Computed values

Task: estimate the r2SCAN+rVV10 with HSE06 band edges result for Sb replacing Sn (Sb_Sn) in AsCdPSn in I212121.
Answer: donor level (+/0) above E_v 0.74 eV and donor ionization energy (+/0) 0.01 eV

Q: What does DD-RSH-CAM give for P vacancy in Mg2SnGeP4 in I-4?
A: The triple donor level (3+/2+) above E_v is 0.15 eV, the triple donor level (3+/2+) below E_c is 2.26 eV, the double donor level (2+/+) above E_v is 0.16 eV, the double donor level (2+/+) below E_c is 2.25 eV, the donor level (+/0) above E_v is 1.06 eV and the donor ionization energy (+/0) is 1.35 eV.

Task: estimate the HSE06 hybrid DFT result for O replacing P (O_P) in AlGa3P4 in P-43m.
Answer: donor level (+/0) above E_v 1.33 eV, donor ionization energy (+/0) 0.96 eV, acceptor ionization energy (0/-) 1.68 eV and acceptor level (0/-) below E_c 0.62 eV

Q: What does HSE06 hybrid DFT give for a missing Be atom (v_Be) in BeSe4Zn3 in P-43m (remark: further charges may be stable)?
A: The double acceptor level (-/2-) above E_v is 0.75 eV and the double acceptor level (-/2-) below E_c is 2.24 eV.

Q: What does HSE06 hybrid DFT give for the C–Al complex (C_i–Al_Si) in elemental silicon (Si) (remark: Al_Si–C_i(+1) can rearrange into a lower defect; Al_Si–C_i can rearrange into a lower defect)?
A: The donor level (+/0) above E_v is 0.36 eV and the donor ionization energy (+/0) is 0.79 eV.

Task: estimate the r2SCAN with HSE06 band edges result for interstitial H in Li2ZnSnSe4 in Pc (remark: further charges may be stable).
Answer: transition level (+/-) above E_v 1.67 eV and transition level (+/-) below E_c 0.90 eV

Q: What does r2SCAN with HSE06 band edges give for the N self-interstitial (N_i) in InMg2N4P in Pmn21?
A: The double donor level (2+/+) above E_v is 0.54 eV, the double donor level (2+/+) below E_c is 2.68 eV, the donor level (+/0) above E_v is 1.12 eV, the donor ionization energy (+/0) is 2.09 eV, the acceptor ionization energy (0/-) is 2.47 eV and the acceptor level (0/-) below E_c is 0.75 eV.

Q: What does r2SCAN+rVV10 with HSE06 band edges give for a Ga-on-Ag antisite defect (Ga_Ag) in Ag2AlGaTe4 in I-4 (site 2a: 0 0 0) (remark: further charges may be stable)?
A: The transition level (2+/0) above E_v is 0.66 eV and the transition level (2+/0) below E_c is 0.98 eV.